CdMg5Se6 [P3m1] | vdW-DF-cx | conventional cell volume (12 atoms): 325.2 Å³
monoclinic CaBi4O9 [P2/c] | r²SCAN | cell volume (Z = 2): 411.9 Å³
Ta4Ni [I4/m] | PET-OMat-S (machine-learned potential) | unit cell volume (10 atoms): 169.0 Å³
rhombohedral In2Ga3AsBi4 [R3m] | DFT-LDA | unit cell volume (hexagonal axes, Z = 3): 937.6 Å³
monoclinic Cs3ScPu2Te6 [C2/m] | r2SCAN+rVV10 | unit cell volume (24 atoms): 937.7 Å³
tetragonal manganese gallium sulfide (MnGa2S4) [I-4] | r²SCAN | volume of the unit cell: 306.0 Å³ | number of formula units Z: 2
Sc6SbSe5 [C2/m] | PET-OMat-S (machine-learned potential) | unit-cell volume: 513.8 Å³ | number of atoms in the cell: 24
rhombohedral VBe4C3 [R-3m] | r²SCAN | unit cell volume (hexagonal axes, 48 atoms): 348.5 Å³
Ba2SrPuO6 [P21/c] | r2SCAN+U | cell volume (Z = 2): 343.2 Å³ | volume per atom: 17.16 Å³
SCl3F3 [I-4] | r2SCAN+D4 | cell volume: 1202 Å³ | number of atoms in the cell: 56
rhombohedral Al3InAsSb3 [R3m] | GGA-PBEsol | unit cell volume (hexagonal axes): 689.3 Å³ | number of formula units Z: 3
monoclinic Th3Si3Br2 [C2/m] | r2SCAN+rVV10 | volume of the conventional unit cell (Z = 4): 803.2 Å³ | volume per atom: 25.10 Å³